First-principles data

Within r2SCAN+rVV10, Rb3PtP2 (C2/c) is found to have an electric field gradient (EFG) V_zz at phosphorus nuclei of -6.77 ×10²¹ V/m² and an asymmetry parameter of the electric field gradient at P of 0.49.

Within r2SCAN meta-GGA, LiGeTaO5 (P21/c) is found to have an electric field gradient (EFG) V_zz at lithium nuclei of -0.087 ×10²¹ V/m², an asymmetry parameter of the electric field gradient at Li of 0.14, a Li NQCC (absolute value) of 0.084 MHz, a frequency of the uppermost Li NQR line of 0.042 MHz, an electric field gradient (EFG) V_zz at germanium nuclei of -3.19 ×10²¹ V/m² and an asymmetry parameter of the electric field gradient at Ge of 0.28.

Within r2SCAN meta-GGA, BaRhPdSb2 (P4/nmm) is found to have an electric field gradient (EFG) V_zz at barium nuclei of 1.48 ×10²¹ V/m², an asymmetry parameter of the electric field gradient at Ba of 0.00, a Ba NQCC (absolute value) of 8.42 MHz, a frequency of the uppermost Ba NQR line of 4.21 MHz, an electric field gradient (EFG) V_zz at rhodium nuclei of -3.16 ×10²¹ V/m² and an asymmetry parameter of the electric field gradient at Rh of 0.00.

LaNiCuAl (R3m) was studied in r2SCAN meta-GGA, where its electric field gradient (EFG) V_zz at aluminum nuclei equals 3.77 ×10²¹ V/m², its asymmetry parameter of the electric field gradient at Al equals 0.00, its Al NQCC (absolute value) equals 13.3 MHz and its frequency of the uppermost Al NQR line equals 4.00 MHz.

Within r2SCAN meta-GGA, Ca2YHfP4 (P2/m) is found to have an electric field gradient (EFG) V_zz at yttrium nuclei of 0.74 ×10²¹ V/m², an asymmetry parameter of the electric field gradient at Y of 0.51, an electric field gradient (EFG) V_zz at hafnium nuclei of -4.57 ×10²¹ V/m², an asymmetry parameter of the electric field gradient at Hf of 0.21, a Hf NQCC (absolute value) of 372 MHz and a frequency of the uppermost Hf NQR line of 79.5 MHz.

YNi2RuGa4 (R-3m) was studied in r2SCAN meta-GGA, where its electric field gradient (EFG) V_zz at yttrium nuclei equals 2.39 ×10²¹ V/m², its asymmetry parameter of the electric field gradient at Y equals 0.00, its electric field gradient (EFG) V_zz at nickel nuclei equals -0.41 ×10²¹ V/m², its asymmetry parameter of the electric field gradient at Ni equals 0.00, its Ni NQCC (absolute value) equals 1.62 MHz and its frequency of the uppermost Ni NQR line equals 0.810 MHz.

Within r2SCAN meta-GGA, RbNbO(P2O7) (P21/c) is found to have an electric field gradient (EFG) V_zz at rubidium nuclei of 3.77 ×10²¹ V/m², an asymmetry parameter of the electric field gradient at Rb of 0.18, a Rb NQCC (absolute value) of 12.2 MHz, a frequency of the uppermost Rb NQR line of 6.12 MHz, an electric field gradient (EFG) V_zz at niobium nuclei of -6.21 ×10²¹ V/m² and an asymmetry parameter of the electric field gradient at Nb of 0.18.

Within r2SCAN meta-GGA, BeSnAsP (I212121) is found to have an electric field gradient (EFG) V_zz at arsenic nuclei of -20.1 ×10²¹ V/m², an asymmetry parameter of the electric field gradient at As of 0.43, an As NQCC (absolute value) of 151 MHz, a frequency of the uppermost As NQR line of 78.0 MHz, an electric field gradient (EFG) V_zz at phosphorus nuclei of -8.06 ×10²¹ V/m² and an asymmetry parameter of the electric field gradient at P of 0.49.

Ti2CrB6 (P6/mmm) was studied in r2SCAN meta-GGA, where its electric field gradient (EFG) V_zz at titanium nuclei equals 1.78 ×10²¹ V/m², its asymmetry parameter of the electric field gradient at Ti equals 0.00, its Ti NQCC (absolute value) equals 10.6 MHz, its frequency of the uppermost Ti NQR line equals 2.28 MHz, its electric field gradient (EFG) V_zz at chromium nuclei equals 1.22 ×10²¹ V/m² and its asymmetry parameter of the electric field gradient at Cr equals 0.00.

Within r2SCAN+U, NiCoAsO6 (P-31c) is found to have an electric field gradient (EFG) V_zz at oxygen nuclei of -8.65 ×10²¹ V/m², an asymmetry parameter of the electric field gradient at O of 0.42, an O NQCC (absolute value) of 5.35 MHz and a frequency of the uppermost O NQR line of 1.55 MHz.

Within r2SCAN meta-GGA, Hf6CoSb2 (P-62m) is found to have an electric field gradient (EFG) V_zz at cobalt nuclei of 7.85 ×10²¹ V/m², an asymmetry parameter of the electric field gradient at Co of 0.00, a Co NQCC (absolute value) of 79.7 MHz, a frequency of the uppermost Co NQR line of 17.1 MHz, an electric field gradient (EFG) V_zz at antimony nuclei of -2.56 ×10²¹ V/m² and an asymmetry parameter of the electric field gradient at Sb of 0.00.

Within r2SCAN+rVV10, C7H6ClFO3S (P21/c) is found to have an electric field gradient (EFG) V_zz at sulfur nuclei of 8.76 ×10²¹ V/m², an asymmetry parameter of the electric field gradient at S of 0.18, a S NQCC (absolute value) of 14.7 MHz, a frequency of the uppermost S NQR line of 7.39 MHz, an electric field gradient (EFG) V_zz at chlorine nuclei of 36.5 ×10²¹ V/m² and an asymmetry parameter of the electric field gradient at Cl of 0.15.

Within r2SCAN+rVV10, BaAu2SiSeS3 (P1) is found to have an electric field gradient (EFG) V_zz at barium nuclei of -7.77 ×10²¹ V/m², an asymmetry parameter of the electric field gradient at Ba of 0.67, a Ba NQCC (absolute value) of 44.3 MHz, a frequency of the uppermost Ba NQR line of 23.8 MHz, an electric field gradient (EFG) V_zz at silicon nuclei of 0.60 ×10²¹ V/m² and an asymmetry parameter of the electric field gradient at Si of 0.58.

MgCdSeS (R3m) was studied in r2SCAN+rVV10, where its electric field gradient (EFG) V_zz at selenium nuclei equals -2.29 ×10²¹ V/m², its asymmetry parameter of the electric field gradient at Se equals 0.00, its electric field gradient (EFG) V_zz at sulfur nuclei equals 2.38 ×10²¹ V/m², its asymmetry parameter of the electric field gradient at S equals 0.00, its S NQCC (absolute value) equals 3.99 MHz and its frequency of the uppermost S NQR line equals 1.99 MHz.

Within r2SCAN meta-GGA, Ti2Ni2Pd2InAl (P-4m2) is found to have an electric field gradient (EFG) V_zz at nickel nuclei of 0.70 ×10²¹ V/m², an asymmetry parameter of the electric field gradient at Ni of 0.51, a Ni NQCC (absolute value) of 2.75 MHz, a frequency of the uppermost Ni NQR line of 1.43 MHz, an electric field gradient (EFG) V_zz at palladium nuclei of 1.65 ×10²¹ V/m² and an asymmetry parameter of the electric field gradient at Pd of 0.11.

Within r2SCAN meta-GGA, RbBa3BiO6 (R-3c) is found to have an electric field gradient (EFG) V_zz at rubidium nuclei of -15.5 ×10²¹ V/m², an asymmetry parameter of the electric field gradient at Rb of 0.00, a Rb NQCC (absolute value) of 50.1 MHz, a frequency of the uppermost Rb NQR line of 25.0 MHz, an electric field gradient (EFG) V_zz at barium nuclei of -16.8 ×10²¹ V/m² and an asymmetry parameter of the electric field gradient at Ba of 0.18.

Y9Al3O2 (P-3m1) was studied in r2SCAN meta-GGA, where its electric field gradient (EFG) V_zz at oxygen nuclei equals 0.01 ×10²¹ V/m².

Fe3SnV2(PO4)6 (P1) was studied in r2SCAN+U, where its electric field gradient (EFG) V_zz at tin nuclei equals 2.09 ×10²¹ V/m² and its asymmetry parameter of the electric field gradient at Sn equals 0.62.

Within r2SCAN meta-GGA, YSc2Mg6 (P6/mmm) is found to have an electric field gradient (EFG) V_zz at yttrium nuclei of 5.25 ×10²¹ V/m², an asymmetry parameter of the electric field gradient at Y of 0.00, an electric field gradient (EFG) V_zz at scandium nuclei of -2.95 ×10²¹ V/m², an asymmetry parameter of the electric field gradient at Sc of 0.00, a Sc NQCC (absolute value) of 15.7 MHz and a frequency of the uppermost Sc NQR line of 3.37 MHz.

Within r2SCAN+rVV10, C9H5Cl2NO (P2/c) is found to have an electric field gradient (EFG) V_zz at oxygen nuclei of 14.8 ×10²¹ V/m², an asymmetry parameter of the electric field gradient at O of 0.54, an O NQCC (absolute value) of 9.15 MHz, a frequency of the uppermost O NQR line of 2.61 MHz, an electric field gradient (EFG) V_zz at nitrogen nuclei of -8.31 ×10²¹ V/m² and an asymmetry parameter of the electric field gradient at N of 0.14.

Within r2SCAN meta-GGA, Ca2HfTiP4 (P2/m) is found to have an electric field gradient (EFG) V_zz at hafnium nuclei of -5.11 ×10²¹ V/m², an asymmetry parameter of the electric field gradient at Hf of 0.20, a Hf NQCC (absolute value) of 417 MHz, a frequency of the uppermost Hf NQR line of 88.9 MHz, an electric field gradient (EFG) V_zz at titanium nuclei of -1.19 ×10²¹ V/m² and an asymmetry parameter of the electric field gradient at Ti of 0.08.

Within r2SCAN meta-GGA, Rb3LiPb4 (Cmcm) is found to have an electric field gradient (EFG) V_zz at lithium nuclei of -0.142 ×10²¹ V/m², an asymmetry parameter of the electric field gradient at Li of 0.03, a Li NQCC (absolute value) of 0.137 MHz and a frequency of the uppermost Li NQR line of 0.069 MHz.

Within r2SCAN meta-GGA, LaPd6Au (P4/mmm) is found to have an electric field gradient (EFG) V_zz at lanthanum nuclei of -0.82 ×10²¹ V/m², an asymmetry parameter of the electric field gradient at La of 0.00, a La NQCC (absolute value) of 4.10 MHz and a frequency of the uppermost La NQR line of 0.878 MHz.

Ca2Au6Al3 (R-3c) was studied in r2SCAN meta-GGA, where its electric field gradient (EFG) V_zz at calcium nuclei equals 1.05 ×10²¹ V/m², its asymmetry parameter of the electric field gradient at Ca equals 0.00, its Ca NQCC (absolute value) equals 1.03 MHz, its frequency of the uppermost Ca NQR line equals 0.222 MHz, its electric field gradient (EFG) V_zz at aluminum nuclei equals 1.92 ×10²¹ V/m² and its asymmetry parameter of the electric field gradient at Al equals 0.96.